Calculated properties

DFT-r2SCAN gives TiMnNiAl (F-43m) (calculated at 600 K) a lattice heat conductivity of 19 W m-1 K-1, a monoisotopic lattice thermal conductivity of 21 W m-1 K-1, a lattice thermal conductivity at a grain size of 100 nm of 14 W m-1 K-1, a thermal diffusivity due to phonons of 5.9 mm²/s, an isochoric volumetric heat capacity of 3.22 MJ/(m³ K) and an anharmonic phonon linewidth as a percentage of phonon frequency (weighted by heat capacity) of 0.61.
DFT-r2SCAN gives LaHfNbO6 (P-31c) (calculated at 300 K) a lattice heat conductivity of 3.5 W m-1 K-1, a monoisotopic lattice thermal conductivity of 3.5 W m-1 K-1, a lattice thermal conductivity at a grain size of 100 nm of 2.8 W m-1 K-1, a thermal diffusivity due to phonons of 1.5 mm²/s, an isochoric volumetric heat capacity of 2.26 MJ/(m³ K) and an anharmonic phonon linewidth as a percentage of phonon frequency (weighted by heat capacity) of 2.9.
DFT-r2SCAN predicts that Y3ScO6 (R-3) (calculated at 600 K) has a lattice heat conductivity of 6.0 W m-1 K-1, a monoisotopic lattice thermal conductivity of 6.0 W m-1 K-1, a lattice thermal conductivity at a grain size of 100 nm of 4.1 W m-1 K-1, a thermal diffusivity due to phonons of 2.2 mm²/s, an isochoric volumetric heat capacity of 2.76 MJ/(m³ K) and an anharmonic phonon linewidth as a percentage of phonon frequency (weighted by heat capacity) of 3.2.
r2SCAN+rVV10 predicts that Mn2CrSe6 (C2/m) (calculated at 600 K) (remark: metallic, and in good metals electrons carry most of the heat; the lattice part leaves out scattering by electrons, so may be too high) has a lattice heat conductivity of 5.9 W m-1 K-1, a monoisotopic lattice thermal conductivity of 5.9 W m-1 K-1, a lattice thermal conductivity at a grain size of 100 nm of 4.3 W m-1 K-1, a thermal diffusivity due to phonons of 3.0 mm²/s, an isochoric volumetric heat capacity of 1.92 MJ/(m³ K) and an anharmonic phonon linewidth as a percentage of phonon frequency (weighted by heat capacity) of 1.6.
r2SCAN+rVV10 gives Sr2GaSbSe5 (Cmc21) (calculated at 600 K) an a-axis lattice thermal conductivity of 1.1 W m-1 K-1, a phonon thermal conductivity along b of 0.44 W m-1 K-1 and a κL along c of 0.51 W m-1 K-1.
DFT-r2SCAN gives CaHfN2 (R-3m) (calculated at 300 K) a lattice heat conductivity of 15 W m-1 K-1, a monoisotopic lattice thermal conductivity of 15 W m-1 K-1, a lattice thermal conductivity at a grain size of 100 nm of 9.4 W m-1 K-1, a thermal diffusivity due to phonons of 5.8 mm²/s, an isochoric volumetric heat capacity of 2.53 MJ/(m³ K) and an anharmonic phonon linewidth as a percentage of phonon frequency (weighted by heat capacity) of 2.2.
DFT-r2SCAN gives CdAl4P4Se (R3m) (calculated at 300 K) a lattice heat conductivity of 17 W m-1 K-1, a monoisotopic lattice thermal conductivity of 17 W m-1 K-1, a lattice thermal conductivity at a grain size of 100 nm of 10 W m-1 K-1, a thermal diffusivity due to phonons of 10 mm²/s, an isochoric volumetric heat capacity of 1.62 MJ/(m³ K) and an anharmonic phonon linewidth as a percentage of phonon frequency (weighted by heat capacity) of 0.54.
DFT-r2SCAN predicts that YBiO3 (R-3) (at 300 K) has a lattice heat conductivity of 3.3 W m-1 K-1, a monoisotopic lattice thermal conductivity of 3.3 W m-1 K-1, a lattice thermal conductivity at a grain size of 100 nm of 2.4 W m-1 K-1, a thermal diffusivity due to phonons of 1.4 mm²/s, an isochoric volumetric heat capacity of 2.27 MJ/(m³ K) and an anharmonic phonon linewidth as a percentage of phonon frequency (weighted by heat capacity) of 4.1.
r2SCAN+U predicts that Ba2MnTiO6 (R-3m) (calculated at 600 K) has a lattice heat conductivity of 3.0 W m-1 K-1, a monoisotopic lattice thermal conductivity of 3.0 W m-1 K-1, a lattice thermal conductivity at a grain size of 100 nm of 2.5 W m-1 K-1, a thermal diffusivity due to phonons of 1.0 mm²/s, an isochoric volumetric heat capacity of 2.98 MJ/(m³ K) and an anharmonic phonon linewidth as a percentage of phonon frequency (weighted by heat capacity) of 4.5.
DFT-r2SCAN gives Ca3Y2Si3O12 (Ia-3d) (calculated at 300 K) a lattice heat conductivity of 2.7 W m-1 K-1, a monoisotopic lattice thermal conductivity of 2.9 W m-1 K-1, a lattice thermal conductivity at a grain size of 100 nm of 2.3 W m-1 K-1, a thermal diffusivity due to phonons of 1.1 mm²/s, an isochoric volumetric heat capacity of 2.39 MJ/(m³ K) and an anharmonic phonon linewidth as a percentage of phonon frequency (weighted by heat capacity) of 1.8.
DFT-r2SCAN predicts that scheelite-type SrMoO4 (I41/a) (at 600 K) has an a-axis lattice thermal conductivity of 2.1 W m-1 K-1, a phonon thermal conductivity along b of 2.1 W m-1 K-1 and a κL along c of 1.9 W m-1 K-1.
DFT-r2SCAN predicts that BaPdTeO6 (P312) (at 300 K) has a lattice heat conductivity of 8.2 W m-1 K-1, a monoisotopic lattice thermal conductivity of 8.3 W m-1 K-1, a lattice thermal conductivity at a grain size of 100 nm of 6.0 W m-1 K-1, a thermal diffusivity due to phonons of 4.0 mm²/s, an isochoric volumetric heat capacity of 2.02 MJ/(m³ K) and an anharmonic phonon linewidth as a percentage of phonon frequency (weighted by heat capacity) of 0.78.
DFT-r2SCAN predicts that CsNdO2 (P63/mmc) (calculated at 600 K) has a lattice heat conductivity of 2.6 W m-1 K-1, a monoisotopic lattice thermal conductivity of 2.6 W m-1 K-1, a lattice thermal conductivity at a grain size of 100 nm of 2.2 W m-1 K-1, a thermal diffusivity due to phonons of 1.3 mm²/s, an isochoric volumetric heat capacity of 1.99 MJ/(m³ K) and an anharmonic phonon linewidth as a percentage of phonon frequency (weighted by heat capacity) of 6.3.
DFT-r2SCAN predicts that Li2W2O7 (P-1) (at 300 K) has a lattice heat conductivity of 4.4 W m-1 K-1, a monoisotopic lattice thermal conductivity of 4.4 W m-1 K-1, a lattice thermal conductivity at a grain size of 100 nm of 2.8 W m-1 K-1, a thermal diffusivity due to phonons of 1.8 mm²/s, an isochoric volumetric heat capacity of 2.42 MJ/(m³ K) and an anharmonic phonon linewidth as a percentage of phonon frequency (weighted by heat capacity) of 2.5.
r2SCAN+rVV10 predicts that BaSiAs2 (I-42d) (calculated at 300 K) has a lattice heat conductivity of 1.8 W m-1 K-1, a monoisotopic lattice thermal conductivity of 1.8 W m-1 K-1, a lattice thermal conductivity at a grain size of 100 nm of 1.3 W m-1 K-1, a thermal diffusivity due to phonons of 1.2 mm²/s, an isochoric volumetric heat capacity of 1.43 MJ/(m³ K) and an anharmonic phonon linewidth as a percentage of phonon frequency (weighted by heat capacity) of 1.8.
r2SCAN+U gives iron aluminate (FeAl2O4) (I41/amd) (calculated at 300 K) an a-axis lattice thermal conductivity of 16 W m-1 K-1, a phonon thermal conductivity along b of 16 W m-1 K-1 and a κL along c of 14 W m-1 K-1.
DFT-r2SCAN gives BaH2SiP4O14 (P-1) (calculated at 600 K) a phonon thermal conductivity along b of 1.9 W m-1 K-1 and a κL along c of 1.1 W m-1 K-1.
DFT-r2SCAN predicts that Sm2Be2GeO7 (P-421m) (at 600 K) has a lattice heat conductivity of 3.6 W m-1 K-1, a monoisotopic lattice thermal conductivity of 3.6 W m-1 K-1, a lattice thermal conductivity at a grain size of 100 nm of 2.6 W m-1 K-1, a thermal diffusivity due to phonons of 1.1 mm²/s, an isochoric volumetric heat capacity of 3.25 MJ/(m³ K) and an anharmonic phonon linewidth as a percentage of phonon frequency (weighted by heat capacity) of 3.9.
r2SCAN+rVV10 gives CuInGa4Te8 (P-42m) (calculated at 300 K) a lattice heat conductivity of 4.4 W m-1 K-1, a monoisotopic lattice thermal conductivity of 4.4 W m-1 K-1, a lattice thermal conductivity at a grain size of 100 nm of 2.6 W m-1 K-1, a thermal diffusivity due to phonons of 3.3 mm²/s, an isochoric volumetric heat capacity of 1.31 MJ/(m³ K) and an anharmonic phonon linewidth as a percentage of phonon frequency (weighted by heat capacity) of 1.4.
DFT-r2SCAN gives MoAl3 (C2/m) (calculated at 600 K) (remark: metallic, and in good metals electrons carry most of the heat; the lattice part leaves out scattering by electrons, so may be too high) a lattice heat conductivity of 5.7 W m-1 K-1, a monoisotopic lattice thermal conductivity of 5.8 W m-1 K-1, a lattice thermal conductivity at a grain size of 100 nm of 4.6 W m-1 K-1, a thermal diffusivity due to phonons of 2.2 mm²/s, an isochoric volumetric heat capacity of 2.66 MJ/(m³ K) and an anharmonic phonon linewidth as a percentage of phonon frequency (weighted by heat capacity) of 1.5.
r2SCAN+U gives orthorhombic praseodymium chromite (calculated at 600 K) an a-axis lattice thermal conductivity of 3.7 W m-1 K-1, a phonon thermal conductivity along b of 3.8 W m-1 K-1 and a κL along c of 4.1 W m-1 K-1.
DFT-r2SCAN predicts that EuMnSbF (P4/nmm) (calculated at 300 K) has an a-axis lattice thermal conductivity of 4.2 W m-1 K-1, a phonon thermal conductivity along b of 4.2 W m-1 K-1 and a κL along c of 3.0 W m-1 K-1.
DFT-r2SCAN gives TiMnRhGe (F-43m) (calculated at 600 K) a lattice heat conductivity of 8.4 W m-1 K-1, a monoisotopic lattice thermal conductivity of 8.6 W m-1 K-1, a lattice thermal conductivity at a grain size of 100 nm of 6.8 W m-1 K-1, a thermal diffusivity due to phonons of 2.7 mm²/s, an isochoric volumetric heat capacity of 3.08 MJ/(m³ K) and an anharmonic phonon linewidth as a percentage of phonon frequency (weighted by heat capacity) of 0.79.
r2SCAN+U predicts that Na2Ni(SeO4)2·2H2O (P-1) (calculated at 300 K) has an a-axis lattice thermal conductivity of 2.8 W m-1 K-1, a phonon thermal conductivity along b of 2.1 W m-1 K-1 and a κL along c of 1.5 W m-1 K-1.
DFT-r2SCAN predicts that Ge3Si2O(PO4)6 (P-31c) (calculated at 600 K) has an a-axis lattice thermal conductivity of 1.8 W m-1 K-1, a phonon thermal conductivity along b of 1.8 W m-1 K-1 and a κL along c of 1.9 W m-1 K-1.
DFT-r2SCAN predicts that Y3O3S (R-3) (calculated at 600 K) has a lattice heat conductivity of 5.7 W m-1 K-1, a monoisotopic lattice thermal conductivity of 5.7 W m-1 K-1, a lattice thermal conductivity at a grain size of 100 nm of 4.0 W m-1 K-1, a thermal diffusivity due to phonons of 2.5 mm²/s, an isochoric volumetric heat capacity of 2.28 MJ/(m³ K) and an anharmonic phonon linewidth as a percentage of phonon frequency (weighted by heat capacity) of 2.7.
DFT-r2SCAN gives thorium germanate (ThGeO4) (I41/amd) (calculated at 600 K) an a-axis lattice thermal conductivity of 5.2 W m-1 K-1, a phonon thermal conductivity along b of 5.2 W m-1 K-1 and a κL along c of 6.0 W m-1 K-1.
DFT-r2SCAN predicts that GeNb2O6 (Cc) (calculated at 300 K) has an a-axis lattice thermal conductivity of 3.6 W m-1 K-1, a phonon thermal conductivity along b of 4.1 W m-1 K-1 and a κL along c of 5.1 W m-1 K-1.
r2SCAN+U gives MnFeSi2O6 (C2/c) (at 600 K) a lattice heat conductivity of 2.7 W m-1 K-1, a monoisotopic lattice thermal conductivity of 2.7 W m-1 K-1, a lattice thermal conductivity at a grain size of 100 nm of 2.4 W m-1 K-1, a thermal diffusivity due to phonons of 0.86 mm²/s, an isochoric volumetric heat capacity of 3.17 MJ/(m³ K) and an anharmonic phonon linewidth as a percentage of phonon frequency (weighted by heat capacity) of 4.9.
DFT-r2SCAN gives La3Gd5O12 (I212121) (calculated at 600 K) an a-axis lattice thermal conductivity of 3.5 W m-1 K-1, a phonon thermal conductivity along b of 3.4 W m-1 K-1 and a κL along c of 3.5 W m-1 K-1.
DFT-r2SCAN gives YBO2Te (Cmc21) (calculated at 300 K) a phonon thermal conductivity along b of 2.0 W m-1 K-1.
DFT-r2SCAN predicts that chalcopyrite copper aluminum disulfide (I-42d) (calculated at 600 K) has an a-axis lattice thermal conductivity of 3.0 W m-1 K-1, a phonon thermal conductivity along b of 3.0 W m-1 K-1 and a κL along c of 3.0 W m-1 K-1.